First-principles data

DFT (r2SCAN) predicts that TiPdZn6 (Amm2) has an energy above hull of 80 meV/atom, a cohesive energy of 2.43 eV/atom, a states at Fermi level of 0.33 per eV per atom, an unenhanced Sommerfeld coefficient of 6.32 mJ/(mol K²) and a density of 7.92 g/cm³. PBEsol+DMFT gives L12 NbIr$_{3}$ an electronic heat capacity coefficient γ of 3.416 mJ/(mol K²).